First-principles data

r2SCAN+rVV10 predicts that Zr3Hg2H5 (space group P4/nmm) has a mean atomic volume of 12.2 Å3/atom.
PET-MAD-S 1.6+D3(BJ) (machine-learned potential) predicts that a freestanding sheet of ordered WS₁.₅Se₀.₅ (space group Cm) (2 layers) has an energy of cleavage of 0.54 J/m².
r2SCAN+U+rVV10 gives Cs₃V₂Br₉ (space group P6₃/mmc) a mean atomic volume of 32.6 Å3/atom.
LDA gives zinc-blende CdS (space group F-43m) a calculated bandgap energy of 0.93 eV. In the lab, it shows a band gap of 2.42 eV (sphalerite, 298 K).
PET-MAD-S 1.6+D3(BJ) (machine-learned potential) predicts that a freestanding sheet of Sb₂SSeTe (space group R3m) (1 layer) has an energy of cleavage of 0.36 J/m².
r²SCAN predicts that Ag₂S (space group Pca2₁) has a magnetic moment of 0.00 μB/atom.
r²SCAN gives CoNiBe₂ (space group Fm3̄m) a calculated bandgap energy of 0.00 eV.
HSE gives CaO2 (space group P63/mmc) a calculated bandgap energy of 4.12 eV.
derived from a calculation of effective masses (r2SCAN on HSE06+D3's structure, without spin-orbit coupling) predicts that LuSI (space group Pmmn) has a r²SCAN mean in-plane hole mass of 0.85 mₑ.
HSE gives Ba₂SrAsN (space group Ama2) a mean atomic volume of 29.3 Å3/atom.
GGA-PBE gives GaNbCGe (space group R3m) (on the lattice of GaVCGe) a calculated bandgap energy of 0.00 eV.
GGA-PBEsol gives InAl2N3 (space group Cm) (+2% biaxial strain in the (010) plane) a calculated bandgap energy of 1.33 eV.